[r2SCAN with HSE06 band edges] zirconia–crystalline Ta3NbC4 interface (remark: a learned potential made the glass; doubtful): hole barrier = 3.812 eV
[r2SCAN meta-GGA] ZnInGaO4 (space group Cmcm), at 600 K: cubic forces at classical thermal displacements percent of harmonic = 25, four phonon percent of heat carrying phonons scattering = 15, tunnelling percent of conductivity = 7
[r2SCAN meta-GGA] La2CoCuGe4 (space group Amm2): mean Bader charge (La) = 1.51 e, mean Bader charge (Co) = -0.34 e, mean Bader charge (Cu) = -0.31 e, mean Bader charge (Ge) = -0.59 e
[r2SCAN meta-GGA] LaIr2GeSi (space group I4mm): phonon-limited resistivity at 300 K = 17.0 μΩ cm
[r2SCAN+rVV10] GdZrSb (space group I4/mmm): field gradient Vzz (Gd) = -7.35 ×10²¹ V/m², field gradient's asymmetry (Gd) = 0.00, quadrupole coupling size (Gd) = 226 MHz, highest NQR line (Gd) = 113 MHz, field gradient Vzz (Zr) = 0.13 ×10²¹ V/m², field gradient's asymmetry (Zr) = 0.80
[r2SCAN+rVV10] amorphous Ge29Si30Se22S19 (at.%) (remark: a learned potential made the glass; this method failed its lab check; its conductivities tend to be low): Allen-Feldman thermal conductivity (100 K) = 0.197 W/(m K), Allen-Feldman thermal conductivity (150 K) = 0.220 W/(m K), Allen-Feldman thermal conductivity (200 K) = 0.231 W/(m K), Allen-Feldman thermal conductivity (250 K) = 0.237 W/(m K), Allen-Feldman thermal conductivity (400 K) = 0.244 W/(m K), Allen-Feldman thermal conductivity (500 K) = 0.246 W/(m K)
[r2SCAN meta-GGA] Y6SbS4 (space group Cmcm): field gradient Vzz (Sb) = -14.1 ×10²¹ V/m², field gradient's asymmetry (Sb) = 0.68, quadrupole coupling size (Sb) = 185 MHz, highest NQR line (Sb) = 51.5 MHz
[r2SCAN+rVV10] C5H6N4O4 (space group P21/c): mean Bader basin volume (C) = 10.2 Å³, mean Bader basin volume (H) = 5.0 Å³, mean Bader basin volume (O) = 15.7 Å³, mean Bader basin volume (N) = 9.2 Å³